Simulation summary

We ran DFT (PBE) on LaCo2As2 (space group I4/mmm) and found that its total moment μ_tot is 1.66 μB per formula unit. We ran hybrid DFT (HSE06) on La8Sc7VO24 (space group P-1) (remark: the magnetic order is undecided) and found that its total spin moment is 2.0 μB per formula unit. When MoNiSi (space group F-43m) is calculated with DFT (r2SCAN) (remark: another spin order may be lower), the total magnetic moment is 1.91 μB/formula unit. When Y2HgZn3 (space group P6/mmm) is calculated with r2SCAN+rVV10, the magnetic moment per formula unit is 0.00 μB. When Gd2AgAl3 (space group R-3m) is calculated with DFT (r2SCAN), the magnetic moment is 0.00 μB per formula unit. We ran r2SCAN+rVV10 on K12(AsO5)(AsO4)3 (space group P1) and found that its total magnetization per formula unit is 0.00 Bohr magnetons. When NaCu2O3 (space group Pmmn) is calculated with DFT (r2SCAN), the magnetic moment is 0.00 μB/formula unit. We ran r2SCAN+rVV10 on YSn2TaN4 (space group P3m1) (remark: the magnetic order is undecided) and found that its total magnetic moment per formula unit is 0.29 μB. When Mn2InP2 (space group Cmmm) is calculated with DFT (PBEsol) (remark: not the ground state), the total spin moment is 2.66 μB/formula unit. We ran r2SCAN+rVV10 on RaTiO3 (space group R3m) and found that its total spin moment is 0.00 μB/formula unit. We ran r2SCAN+rVV10 on LiCu2TaSe4 (space group P-42m) and found that its magnetic moment is 0.00 μB per formula unit. When Na2Ta5S12 (space group P31m) is calculated with DFT (r2SCAN), the magnetic moment is 0.00 μB per formula unit. When Rb2YPuTe4 (space group P2/m) is calculated with r2SCAN+rVV10, the magnetic moment is 0.00 μB/formula unit. We ran DFT (PBEsol) on CoInO4 (space group P21/c) (remark: another spin order may be lower) and found that its total magnetic moment per formula unit is 2.00 μB. When Sc2Sn3TeO12 (space group Cmm2) is calculated with DFT (r2SCAN), the net moment per formula unit is 0.00 μB. We ran DFT (r2SCAN) on In5As3P2 (space group Cmc21) and found that its total spin moment is 0.00 μB per formula unit. When L12 Fe3Ga (space group Pm-3m) is calculated with DFT (r2SCAN), the magnetic moment is 7.27 μB/formula unit. When MnCo2Zn (space group Fm-3m) is calculated with hybrid DFT (HSE06) (remark: other calculations of this phase find no net moment), the total spin moment per formula unit is 7.36 μB. When double perovskite LiLa2TaO6 is calculated with DFT (r2SCAN), the total magnetic moment is 0.00 μB per formula unit. When Bi2CuFeO6 (space group P21/c) is calculated with r2SCAN+U, the total magnetic moment per formula unit is 3.0 μB. When Mg8GaIr7F48 (space group R-3) is calculated with DFT (r2SCAN) (remark: the magnetic order is undecided), the total moment μ_tot is 8.00 μB per formula unit. When Rb2NaCrCl6 (space group Fm-3m) is calculated with r2SCAN+U+rVV10, the net magnetic moment is 0.00 μB per formula unit. When CeSb (space group Fm-3m) is calculated with DFT (LDA) (remark: other calculations of this phase find no net moment), the total spin moment is 1.01 μB/formula unit. We ran r2SCANh on GaTi4SbO12 (space group P21212) and found that its net moment per formula unit is 0.00 μB. We ran WC on VRuAgZn (space group F-43m) (remark: another spin order may be lower) and found that its net moment is 1.02 μB/formula unit. We ran DFT (r2SCAN) on tetragonal BaNi2As2 (space group I4/mmm) and found that its total magnetization per formula unit is 0.00 Bohr magnetons. We ran DFT (LDA) on SrCuCl4 (space group I4/mcm) and found that its net moment per formula unit is 0.00 μB. When Sc6MgFe2 (space group Immm) is calculated with DFT (r2SCAN), the total spin moment is 1.82 μB per formula unit. When AgCuO2 (space group P63/mmc) is calculated with DFT (r2SCAN), the net magnetic moment is 0.00 μB per formula unit. We ran DFT (r2SCAN) on Mn2SnO6 (space group P42/mnm) and found that its net magnetic moment is 0.00 μB per formula unit. When TlPbCl3 (space group R3c) is calculated with HSEsol, the net moment is 0.00 μB/formula unit. We ran r2SCAN+rVV10 on Rb3CrH6 (space group Fm-3m) (remark: other calculations of this phase find no net moment) and found that its magnetic moment is 3.0 μB/formula unit.